First-principles data

Crystal; Symmetry; System; Method; Remark; Result
In₂Hf; P4/mmm, no. 123; neutral Hfᵢ defect, 24-atom cell, Hf-rich growth conditions; MACE-MPA-0 (machine-learned potential); -; formation energy 1.14 eV
WScN₃; R3c, no. 161; Wᵢ defect; r2SCAN with HSE06 band edges; further charges may be stable; emission width at 300 K (hole capture at charge +4) 0.47 eV
FeMnYSi₂; I4̄m2, no. 119; -; r2SCAN; -; net magnetic moment 0.00 μB per atom
Ca₅CAs₂; P1̄, no. 2; -; r2SCAN+rVV10; -; formation energy -0.88 eV per atom
Ta₄GeP; P4/mcc, no. 124; -; r2SCAN; -; states at the Fermi level 0.53 per eV per atom
Cd2Sn2SbP3; C2; -; strained cells' stresses (r2SCAN+rVV10); -; longitudinal modulus, as AMSET was given it 97 GPa
Hf₄GaSe₈; R3̄m, no. 166; -; r2SCAN+rVV10; -; "electrons per atom (filled shells, Ga 4s) 1.8; band centre from the Fermi level (filled shells, Ga 4s) -4.56 eV; electrons per atom (filled shells, Ga 4p) 1.2; electrons per atom (filled shells, Hf 5d) 2.8; electrons per atom (filled shells, Se 4p) 4.5; band centre from the Fermi level (filled shells, Se 4p) -3.86 eV"
ThBrCl; P2₁/m, no. 11; -; HSE06+D3(BJ); doubtful; density of states within about 0.2 eV of the Fermi level 0.279 states/eV per atom